Computed values

Cs2HgS2 (#12); r²SCAN+rVV10; conventional cell volume: 416.5 Å³; number of atoms in the cell: 10; volume per atom: 41.65 Å³
ordered Al0.75Ga0.25N (#6); revPBE; conventional cell volume (8 atoms): 89.74 Å³